Simulation summary

r²SCAN run on CaLaPt (F-43m), Ca and La on each other's sites, charge: 0 finished: formation energy of a close antisite pair = -0.43 eV
r²SCAN+U run on Ba3NiIr2O9 (P63/mmc), Ir and Ni on each other's sites, charge: 0 finished: formation energy of a close antisite pair = 0.85 eV